AuCr2HS4 (P-6m2)
functional: r2SCAN meta-GGA
hole mass (in the ab plane): 1.4 m_e
hole mass (along c): 1.3 m_e

wurtsalt N₂ZnZr (P3m1)
functional: r2SCAN meta-GGA
hole mass (in the ab plane): 0.46 m_e
hole mass (along c): 1.6 m_e

Rb₂Ni(H₂P₂O₇)₂·2H₂O (P1̄)
functional: r²SCAN+U
hole mass (at 16° from [011]): 7.2 m_e
hole mass (at 19° from [01−1]): 9.3 m_e

C₁₁H₁₇N₃O₄S (P1̄)
functional: r²SCAN+rVV10
hole mass (at 11° from b): 7.4 m_e
hole mass (at 30° from the normal to the bc plane): 24 m_e
hole mass (at 16° from the normal to the ab plane): 37 m_e